DFT results

[DFT-r2SCAN] Zr2Au6Zn intermetallic [C2/m, monoclinic]: B0 = 147 GPa
[DFT-r2SCAN] ScTiO [P4/nmm]: B0 = 149 GPa
[DFT-r2SCAN] Y2Co3 intermetallic [Cmce, orthorhombic]: B0 = 90 GPa
[DFT-r2SCAN] TaNb7Mn16Sn8 intermetallic [Fm-3m, cubic]: B0 = 117 GPa
[DFT-r2SCAN] Sc4CoAl [F-43m]: B0 = 77 GPa
[DFT-r2SCAN] L12 Pt3Hf [Pm-3m, cubic]: B0 = 252 GPa
[PET-MAD-S 1.6 (machine-learned potential)] CsKSr2STe2 [Cm]: B0 = 21 GPa
[PET-MAD-S 1.6 (machine-learned potential)] AlInPSb [Pmc2_1, orthorhombic]: B0 = 57 GPa